First-principles data

crystal & symmetry & case & method & result \\
\hline
Ca2Al2Sn2O9 & No. 60 & Al-on-Sn antisite defect & r²SCAN with HSE06 band edges & ZPL of the conduction-band-to-defect transition (initial charge state 0) 3.39 eV \\
Zn2SiO4-II & - & Si vacancy & r²SCAN with HSE06 band edges & ZPL of the conduction-band-to-defect transition (initial charge state +1) 2.58 eV; relaxation energy E_rel (electron capture, initial charge +1) 1.26 eV; mean phonon energy Eph for capture of an electron by the +1 charge state 49 meV; Huang–Rhys factor (lower bound) for electron capture in the +1 charge state 25.5; classical NMP barrier (e⁻ capture, initial charge state +1) 0.34 eV; emission peak energy for radiative electron capture in charge state +1 1.32 eV \\